Calculated properties

According to r2SCAN, mercury palladium rhodium oxide (HgPdRh2O6) (space group No. 65) has an energy above the ground-state hull of 13 meV/atom, an E_coh per atom of 4.01 eV per atom, a density of states at the Fermi energy of 0.46 per eV per atom, a γ_band of 10.7 mJ/(mol K²), a ρ_calc of 8.76 g/cm³ and a ΔH_f (incl. SOC) of -0.758 eV per atom.